Simulation summary

zinc diazide (C2), p-type conduction by HSE06 + spin-orbit coupling -> highest power factor over relaxation time (300 K) 6.7 ×10¹⁰ W/(m K² s), highest power factor over relaxation time (600 K) 16 ×10¹⁰ W/(m K² s), highest power factor over relaxation time (900 K) 19 ×10¹⁰ W/(m K² s)
BaAgAuSiTe$_{4}$ (C2), electron transport by HSE06 + spin-orbit coupling -> highest power factor over relaxation time (300 K) 3.8 ×10¹⁰ W/(m K² s), highest power factor over relaxation time (600 K) 8.8 ×10¹⁰ W/(m K² s), highest power factor over relaxation time (900 K) 15 ×10¹⁰ W/(m K² s)
Ag$_{2}$MgSnTe$_{4}$ (I-4), p-type conduction by HSE06 + spin-orbit coupling -> highest power factor over relaxation time (300 K) 5.6 ×10¹⁰ W/(m K² s), highest power factor over relaxation time (600 K) 17 ×10¹⁰ W/(m K² s), highest power factor over relaxation time (900 K) 32 ×10¹⁰ W/(m K² s)
zirconium diarsenide (Pnma), electron transport by HSE06 + spin-orbit coupling -> highest power factor over relaxation time (300 K) 1.9 ×10¹⁰ W/(m K² s), highest power factor over relaxation time (600 K) 6.1 ×10¹⁰ W/(m K² s), highest power factor over relaxation time (900 K) 12 ×10¹⁰ W/(m K² s)
CuC2NH2Br (P-1), holes by r2SCAN + spin-orbit coupling (remark: The undoped crystal's own electrons and holes change the coefficient by 10 μV/K or more up to 10¹⁹ per cm³ at 900 K, and the second set's often at heavier doping and lower temperature too. Those values hang on the gap, and on giving electrons and holes the same relaxation time. r2SCAN usually makes a gap too narrow. HSE06 gives these bands a gap of 2.04 eV) -> highest power factor over relaxation time (300 K) 15 ×10¹⁰ W/(m K² s), highest power factor over relaxation time (600 K) 20 ×10¹⁰ W/(m K² s), highest power factor over relaxation time (900 K) 20 ×10¹⁰ W/(m K² s)
AuAlS$_{2}$ (P6$_{3}$/mmc), p-type conduction by r2SCAN + spin-orbit coupling -> highest power factor over relaxation time (600 K) 90 ×10¹⁰ W/(m K² s), highest power factor over relaxation time (900 K) 130 ×10¹⁰ W/(m K² s)
Cr$_{2}$ZrO$_{8}$ (P-3m1), electron transport by r2SCAN + spin-orbit coupling -> highest power factor over relaxation time (300 K) 13 ×10¹⁰ W/(m K² s), highest power factor over relaxation time (600 K) 34 ×10¹⁰ W/(m K² s), highest power factor over relaxation time (900 K) 49 ×10¹⁰ W/(m K² s)
Ge$_{2}$TeSe (R3m), p-type conduction by r2SCAN + spin-orbit coupling (remark: The undoped crystal's own electrons and holes change the coefficient by 10 μV/K or more up to 10¹⁸ per cm³ at 300 K, up to 10¹⁹ at 600 K and up to 10²⁰ at 900 K, and the second set's often at heavier doping and lower temperature too. Those values, of which some even have their sign reversed, hang on the gap, and on giving electrons and holes the same relaxation time. r2SCAN usually makes a gap too narrow. HSE06 gives these bands a gap of 0.30 eV) -> highest power factor over relaxation time (300 K) 5.8 ×10¹⁰ W/(m K² s), highest power factor over relaxation time (600 K) 14 ×10¹⁰ W/(m K² s), highest power factor over relaxation time (900 K) 25 ×10¹⁰ W/(m K² s)
Zn$_{2}$Sn$_{2}$As$_{3}$P (C2), electron transport by HSE06 + spin-orbit coupling -> highest power factor over relaxation time (300 K) 8.8 ×10¹⁰ W/(m K² s), highest power factor over relaxation time (600 K) 30 ×10¹⁰ W/(m K² s), highest power factor over relaxation time (900 K) 61 ×10¹⁰ W/(m K² s)
Ba$_{4}$ZrTi$_{3}$O$_{12}$ (I4mm), electron transport by r2SCAN + spin-orbit coupling -> highest power factor over relaxation time (300 K) 8.3 ×10¹⁰ W/(m K² s), highest power factor over relaxation time (600 K) 30 ×10¹⁰ W/(m K² s), highest power factor over relaxation time (900 K) 57 ×10¹⁰ W/(m K² s)
Tl6TeO12 (R-3), electrons by r2SCAN + spin-orbit coupling (remark: The undoped crystal's own electrons and holes change the coefficient by 10 μV/K or more up to 10¹⁸ per cm³ at 300 K, up to 10¹⁹ at 600 K and up to 10¹⁹ at 900 K, and the second set's often at heavier doping and lower temperature too. Those values hang on the gap, and on giving electrons and holes the same relaxation time. r2SCAN usually makes a gap too narrow. HSE06 gives these bands a gap of 0.81 eV) -> highest power factor over relaxation time (with a coefficient of at least 100 microvolt per K, 300 K) 1.5 ×10¹⁰ W/(m K² s)
Sr$_{2}$SeS (P4/mmm), p-type conduction by r2SCAN + spin-orbit coupling -> highest power factor over relaxation time (with a coefficient of at least 100 microvolt per K, 600 K) 23 ×10¹⁰ W/(m K² s)
Zr3Sn2S8 (C2/m), holes by r2SCAN + spin-orbit coupling (remark: The undoped crystal's own electrons and holes change the coefficient by 10 μV/K or more up to 10¹⁸ per cm³ at 600 K and up to 10¹⁹ at 900 K, and the second set's often at heavier doping and lower temperature too. Those values hang on the gap, and on giving electrons and holes the same relaxation time. r2SCAN usually makes a gap too narrow. HSE06 gives these bands a gap of 1.03 eV) -> highest power factor over relaxation time (300 K) 7.9 ×10¹⁰ W/(m K² s), highest power factor over relaxation time (600 K) 22 ×10¹⁰ W/(m K² s), highest power factor over relaxation time (900 K) 34 ×10¹⁰ W/(m K² s)
InAlP$_{2}$ (P-4m2), p-type conduction by HSE06 + spin-orbit coupling -> highest power factor over relaxation time (with a coefficient of at least 100 microvolt per K, 300 K) 9.0 ×10¹⁰ W/(m K² s), highest power factor over relaxation time (with a coefficient of at least 100 microvolt per K, 600 K) 39 ×10¹⁰ W/(m K² s)
Al$_{2}$SbP (P-4m2), p-type conduction by HSE06 + spin-orbit coupling -> highest power factor over relaxation time (300 K) 14 ×10¹⁰ W/(m K² s), highest power factor over relaxation time (600 K) 50 ×10¹⁰ W/(m K² s), highest power factor over relaxation time (900 K) 90 ×10¹⁰ W/(m K² s)
MoO2Cl2·H2O (Pmn21), electrons by r2SCAN + spin-orbit coupling -> highest power factor over relaxation time (300 K) 21 ×10¹⁰ W/(m K² s), highest power factor over relaxation time (600 K) 32 ×10¹⁰ W/(m K² s), highest power factor over relaxation time (900 K) 39 ×10¹⁰ W/(m K² s)